First-principles data

CsCl-type cadmium monoxide by GGA-PBEsol => volume of the conventional unit cell 24.16 Å³, number of atoms in the cell 2
BaAsO3 in Fm-3m by HSE06 => volume of the conventional unit cell (Z = 8) 517.3 Å³, volume per atom 12.93 Å³